DFT results

r²SCAN predicts that HfTi3 [#194] has a density of 7.19 g/cm³, an energy above competing phases of 44 meV/atom, a cohesive energy of 5.07 eV/atom and a states at Fermi level of 0.88 per eV per atom.